At the r2SCAN meta-GGA level, amorphous SiO2/largely crystalline HfO2 with a mixed oxide layer of 50% Ba and 50% Dy (remark: a learned potential made the glass) shows a ΔVth of -0.980 V, an additional thickness of 2.804 Å and an energy per cation relative to the crystalline oxide of -0.882 eV.